First-principles data

monoclinic Sr2Ir(OH)8 (P21/c, monoclinic), (010) surface plane, H termination above O, from the bulk band edges by r2SCAN -> CBM depth below vacuum 3.53 eV
orthorhombic CrN (chromium nitride) (Immm, orthorhombic), (011) surface plane, a half layer of N termination above Cr, from the bulk band edges by HSE06 -> CBM depth below vacuum 5.26 eV